Calculations on orthorhombic BHf4N2 (Cmcm, #63) with r²SCAN, harmonic, at constant volume yield a constant-volume heat capacity at 298 K (r2SCAN, harmonic approximation) of 144.2 J/(mol K).
With r²SCAN+rVV10, harmonic, at constant volume, we obtain for orthorhombic Cs2HfSe3 (Cmcm, #63) a constant-volume heat capacity at 298 K (r2SCAN, harmonic approximation) of 145.2 J/(mol K).
Calculations on monoclinic GeO32Ti7Zn16 (C2, #5) with r²SCAN, harmonic, at constant volume yield a constant-volume heat capacity at 298 K (r2SCAN, harmonic approximation) of 1086 J/(mol K).
Calculations on tetragonal AuGa6Y (P4/mmm, #123) (element: Y) with r²SCAN, harmonic, at constant volume yield a constant-volume heat capacity at 298 K (r2SCAN, harmonic approximation) of 192.0 J/(mol K).
With r²SCAN, harmonic, at constant volume, we obtain for orthorhombic CaNi2O4 (Pnma, #62) a constant-volume heat capacity at 298 K (r2SCAN, harmonic approximation) of 137.9 J/(mol K).
With r²SCAN, harmonic, at constant volume, we obtain for rhombohedral N2V3 (R-3c, #167) a constant-volume heat capacity at 298 K (r2SCAN, harmonic approximation) of 91.5 J/(mol K).
With r²SCAN, harmonic, at constant volume, we obtain for monoclinic AsGaSe (Pm, #6) a constant-volume heat capacity at 298 K (r2SCAN, harmonic approximation) of 70.5 J/(mol K).
Calculations on hexagonal NSi3V5 (P63/mcm, #193) with r²SCAN, harmonic, at constant volume yield a constant-volume heat capacity at 298 K (r2SCAN, harmonic approximation) of 182.7 J/(mol K).
Calculations on tetragonal IrLu2O6 (P42/mnm, #136) with r²SCAN, harmonic, at constant volume yield a constant-volume heat capacity at 298 K (r2SCAN, harmonic approximation) of 174.6 J/(mol K).
Calculations on orthorhombic BaMg2O7Si2 (Cmcm, #63) with r²SCAN, harmonic, at constant volume yield a constant-volume heat capacity at 298 K (r2SCAN, harmonic approximation) of 204 J/(mol K).
Calculations on cubic RuSeTe (P213, #198) (element: Te) with r²SCAN+rVV10, harmonic, at constant volume yield a constant-volume heat capacity at 298 K (r2SCAN, harmonic approximation) of 69.6 J/(mol K).
Calculations on tetragonal CaNi31 (I4/mmm, #139) with r²SCAN, harmonic, at constant volume yield a constant-volume heat capacity at 298 K (r2SCAN, harmonic approximation) of 736 J/(mol K).
Calculations on cubic Co8Fe7Sn (Pm-3m, #221) with r²SCAN, harmonic, at constant volume yield a constant-volume heat capacity at 298 K (r2SCAN, harmonic approximation) of 362 J/(mol K).
Calculations on cubic Co2OSiV3 (Fd-3m, #227) with r²SCAN, harmonic, at constant volume yield a constant-volume heat capacity at 298 K (r2SCAN, harmonic approximation) of 146.3 J/(mol K).
With r²SCAN, harmonic, at constant volume, we obtain for orthorhombic Hf2NZn (Cmcm, #63) (element: Zn) a constant-volume heat capacity at 298 K (r2SCAN, harmonic approximation) of 87.2 J/(mol K).
With r²SCAN+rVV10, harmonic, at constant volume, we obtain for monoclinic Cs2Sb3Te6 (C2/m, #12) a constant-volume heat capacity at 298 K (r2SCAN, harmonic approximation) of 271 J/(mol K).
With r²SCAN, harmonic, at constant volume, we obtain for NiAs-type titanium monoantimonide (TiSb) a constant-volume heat capacity at 298 K (r2SCAN, harmonic approximation) of 47.0 J/(mol K).
Calculations on GaSiO3 (P-31m) with r²SCAN, harmonic, at constant volume yield a constant-volume heat capacity at 298 K (r2SCAN, harmonic approximation) of 79.5 J/(mol K).
With r²SCAN, harmonic, at constant volume, we obtain for monoclinic MgNiO6Pr2 (P21/m, #11) a constant-volume heat capacity at 298 K (r2SCAN, harmonic approximation) of 193 J/(mol K).
With r²SCAN, harmonic, at constant volume, we obtain for MgMoO4 (P-1) a constant-volume heat capacity at 298 K (r2SCAN, harmonic approximation) of 108.0 J/(mol K). Experiment gives MgMoO4 (C2/m) a heat capacity of 26.57 cal/(mol K) (298 K).
With r²SCAN, harmonic, at constant volume, we obtain for AlAsO4 (P3121) a constant-volume heat capacity at 298 K (r2SCAN, harmonic approximation) of 99.6 J/(mol K).
With r²SCAN+rVV10, harmonic, at constant volume, we obtain for orthorhombic Ag2Cs2Te4Zr (C222, #21) a constant-volume heat capacity at 298 K (r2SCAN, harmonic approximation) of 219.6 J/(mol K).
With r²SCAN, harmonic, at constant volume, we obtain for rhombohedral Al4N4OZn (R3m, #160) a constant-volume heat capacity at 298 K (r2SCAN, harmonic approximation) of 158 J/(mol K).
With r²SCAN, harmonic, at constant volume, we obtain for hexagonal calcium monoaluminate (CaAl2O4) a constant-volume heat capacity at 298 K (r2SCAN, harmonic approximation) of 119.7 J/(mol K). In the lab, CaAl2O4 (P21/c) shows a heat capacity of 120.5 J/(mol K) (300 K).